First-principles data

r2SCAN+rVV10 gives B4As4S7 (P-1, no. 2) a unit cell volume (Z = 2) of 615.0 Å³. DFT-r2SCAN predicts that A15 trichromium silicide has a unit cell volume of 89.91 Å³ and a number of atoms in the cell of 8. DFT-PBE predicts that ordered CdTe0.5S0.5 (P-4m2, no. 115) has a unit cell volume (4 atoms) of 123.6 Å³. DFT-r2SCAN gives CaCoGa5 (P4/mmm, no. 123) a unit cell volume of 119.6 Å³, a number of formula units Z of 1 and a volume per atom of 17.08 Å³. DFT-r2SCAN gives ordered Sr0.4Ca0.6O (C2/m, no. 12) a unit cell volume (160 atoms) of 2416 Å³. DFT-PBEsol predicts that MoAg (Cmmm, no. 65) has a unit cell volume of 62.71 Å³ and a number of atoms in the cell of 4. DFT-PBE predicts that orthorhombic SiSe2 (Ibam) has a unit cell volume of 442.6 Å³ and a number of atoms in the cell of 12. DFT-HSE06 predicts that Zr3MoPd2Si3 (Amm2, no. 38) has a unit cell volume of 295.5 Å³ and a number of atoms in the cell of 18. revTPSS gives MgLaPtAu (R3m, no. 160) a unit cell volume (hexagonal axes, Z = 3) of 263.2 Å³. r2SCAN+D3(BJ) predicts that RhClI2 (C2/m, no. 12) has a unit cell volume of 477.2 Å³ and a number of atoms in the cell of 16. DFT-PBEsol predicts that TaNb2Mo3 (Cmmm, no. 65) has a unit cell volume of 195.2 Å³ and a number of atoms in the cell of 12. rVV10 predicts that ZrCr2Se8 (P-3m1, no. 164) has a unit cell volume (Z = 1) of 296.5 Å³ and a volume per atom of 26.95 Å³. DFT-PBE predicts that silver indium tungstate (I-4, no. 82) has a unit cell volume of 308.1 Å³ and a number of formula units Z of 2. r2SCAN+rVV10 gives NaLi4InO4 (P2/m, no. 10) a unit cell volume (Z = 1) of 95.20 Å³. DFT-r2SCAN predicts that Fe2PdAg (P4/mmm, no. 123) has a unit cell volume (Z = 3) of 169.2 Å³. DFT (LDA) gives RuSi2 (Immm, no. 71) a unit cell volume (6 atoms) of 81.90 Å³. DFT-HSE06 predicts that TiAs2O5 (Pbcn) has a unit cell volume of 416.6 Å³ and a number of atoms in the cell of 32. DFT-r2SCAN predicts that SiBO3F (R3, no. 146) has a unit cell volume (hexagonal axes, Z = 9) of 1503 Å³. DFT-r2SCAN predicts that Y4AgS2 (Cmcm, no. 63) has a unit cell volume of 684.6 Å³ and a number of formula units Z of 4. DFT-PBEsol predicts that ZnCdPb2P3As (P1, no. 1) has a unit cell volume of 205.1 Å³ and a number of formula units Z of 1. DFT (LDA) gives hexagonal diamond silicon a unit cell volume of 79.69 Å³ and a number of atoms in the cell of 4. DFT-r2SCAN gives TiNiGa (P63/mmc) a unit cell volume (Z = 2) of 81.48 Å³ and a volume per atom of 13.58 Å³. DFT-PBE predicts that Ca2PdHg (Fm-3m, no. 225) has a unit cell volume (Z = 4) of 395.4 Å³. LAK gives GeHfO3 (Pm-3m, no. 221) a unit cell volume of 69.01 Å³ and a number of atoms in the cell of 5. r2SCAN+rVV10 gives Rb2KBi (P63/mmc) a unit cell volume (Z = 2) of 382.7 Å³ and a volume per atom of 47.84 Å³. DFT-r2SCAN predicts that NdCoIn2 (Pmma, no. 51) has a unit cell volume of 361.6 Å³ and a number of formula units Z of 4. DFT-HSE06 gives AgBSe2 (C2/c) a unit cell volume of 307.1 Å³, a number of atoms in the cell of 16 and a volume per atom of 19.19 Å³. optB88-vdW predicts that LiBi (P4/mmm, no. 123) has a unit cell volume (2 atoms) of 48.81 Å³. PET-OMat-S (machine-learned potential) predicts that CrRh2S4 (Fd-3m, no. 227) has a unit cell volume (56 atoms) of 1005 Å³ and a volume per atom of 17.94 Å³. DFT-r2SCAN predicts that NbW4VC6 (P-6m2, no. 187) has a unit cell volume (Z = 1) of 124.9 Å³. GFN1-xTB (tight binding) gives B1 gallium arsenide a unit cell volume of 157.1 Å³ and a number of formula units Z of 4. DFT-r2SCAN predicts that Zr2FeCo3 (R-3m) has a unit cell volume (hexagonal axes, 18 atoms) of 256.9 Å³.